First-principles data

Compound & Symmetry & Theory & Remark & Result \\
\hline
TlRu2O4(PO4) & C2 & r²SCAN & - & cell volume V (Z = 6) 968.4 Å³ \\
KCsBrI & R3m, no. 160 & r²SCAN & - & cell volume V (hexagonal axes) 558.7 Å³; number of formula units Z 3 \\
B$_4$N$_3$P & Cm, no. 8 & GFN1-xTB (tight binding) & - & cell volume V (16 atoms) 117.9 Å³ \\
Pb$_6$S$_5$Se & C2/m, no. 12 & GGA-PBE & - & cell volume V 660.7 Å³; number of formula units Z 2 \\
Ti$_3$Ta & I4/mmm, no. 139 & PET-MAD-S 1.6 (machine-learned potential) & - & cell volume V (Z = 2) 140.7 Å³ \\
C2O2Cl4 & P21/c & r2SCAN+rVV10 & - & cell volume V 633.9 Å³; number of formula units Z 4; volume per atom 19.81 Å³ \\
Hf$_2$ScLu$_5$N$_8$ & Immm, no. 71 & PET-OMat-S (machine-learned potential) & - & cell volume V 404.7 Å³; number of atoms in the cell 32; volume per atom 12.65 Å³ \\
alpha-Al$_2$O$_3$ & - & GGA-PBE & - & cell volume V (hexagonal axes) 262.8 Å³; number of atoms in the cell 30; volume per atom 8.761 Å³ \\
CaGe$_2$Bi$_2$ & P-1, no. 2 & r²SCAN & - & cell volume V 292.8 Å³; number of atoms in the cell 10 \\
La$_3$Sb$_2$Se & P-3m1, no. 164 & GGA-PBEsol & - & cell volume V (6 atoms) 188.7 Å³ \\
BiAgPCl & Pmn2$_1$, no. 31 & PW91 & - & cell volume V (8 atoms) 199.8 Å³ \\
InNiY & P-62m, no. 189 & r²SCAN & - & cell volume V 180.1 Å³; number of formula units Z 3 \\
ScSe & P-6m2, no. 187 & vdW-DF-cx & - & cell volume V (Z = 1) 40.25 Å³ \\
BiSb$_3$S$_3$Te$_3$ & Cm, no. 8 & SevenNet-0+D3(BJ) (machine-learned potential) & - & cell volume V (20 atoms) 558.6 Å³; volume per atom 27.93 Å³ \\
Al$_6$Cu$_3$Co & P3m1, no. 156 & r²SCAN & - & cell volume V 141.8 Å³; number of formula units Z 1 \\
KB3O5 & P21/c & r2SCAN+rVV10 & - & cell volume V (108 atoms) 1272 Å³ \\
CuPd$_5$Mn$_2$ & I4/mmm, no. 139 & r²SCAN & - & cell volume V 230.9 Å³; number of atoms in the cell 16; volume per atom 14.43 Å³ \\
Zn$_4$MgS$_4$Se & Imm2, no. 44 & vdW-DF3-opt2 & - & cell volume V 414.8 Å³; number of formula units Z 2; volume per atom 20.74 Å³ \\
Be$_4$Si$_3$P$_2$Se$_3$ & P-4m2, no. 115 & r²SCAN & - & cell volume V 211.0 Å³; number of atoms in the cell 12 \\
Cu$_2$BiNaO$_4$ & Fmm2, no. 42 & r²SCAN & - & cell volume V 409.6 Å³; number of atoms in the cell 32 \\
NiGa2O4 & Imma & r2SCAN+U & - & cell volume V (Z = 4) 282.5 Å³ \\
SnCoTi & Pnma, no. 62 & r2SCAN+rVV10 & - & cell volume V (Z = 4) 200.0 Å³ \\
BaRhBi & C2/m & r²SCAN & - & cell volume V (12 atoms) 364.1 Å³; volume per atom 30.34 Å³ \\
L10 PtZn & - & r²SCAN & - & cell volume V 28.30 Å³; number of formula units Z 1 \\
InBAl$_2$Sb$_4$ & Pm, no. 6 & PET-OMat-S+D3(BJ) (machine-learned potential) & - & cell volume V 218.4 Å³; number of formula units Z 1; volume per atom 27.31 Å³ \\
AcPd4H6 & P1 & r²SCAN & - & cell volume V 124.0 Å³; number of atoms in the cell 11 \\
Ga2AsSb & I-42d & r²SCAN & - & cell volume V 410.2 Å³; number of formula units Z 4 \\
NiAu3 & I4/mmm & HSE & - & cell volume V (Z = 2) 126.6 Å³ \\
Al$_6$MoW & P-1, no. 2 & EAM (force field) & doubtful: it relaxed to a cell whose proportions differ from the given one's by over 8% & cell volume V 134.3 Å³; number of formula units Z 1 \\
AuRh$_3$Mg$_8$ & C2/m, no. 12 & GGA-PBEsol & - & cell volume V 414.5 Å³; number of formula units Z 2 \\
TiSe$_2$ & Fd-3m, no. 227 & GFN1-xTB (tight binding) & - & cell volume V 1002 Å³; number of atoms in the cell 48 \\
Zn$_4$Lu & I4/mmm, no. 139 & r²SCAN & - & cell volume V 165.3 Å³; number of atoms in the cell 10 \\